Q: What does GGA-PBE give for CeMg₄N₄ (I4/m)?
A: The calculated energy gap is 0.89 eV.

Task: estimate the LDA (VWN) result for cubic K₃Bi (Fm3̄m) (at a pressure of 1 GPa).
Answer: calculated direct gap Eg,dir 0.291 eV

Task: estimate the r2SCAN+rVV10 result for K₂O₂ (Cmce).
Answer: density 2.48 g/cm^3 and cohesive energy (E_coh) 3.11 eV/atom
When it is measured, the density is 2.4 g/cm³.

Q: What does r2SCAN+rVV10 give for K₄Cu₃Cl₈ (I4/mmm)?
A: The density is 2.65 g/cm^3, the E_hull (compound itself excluded from the hull) is 16 meV/atom and the cohesive energy (E_coh) is 3.32 eV/atom.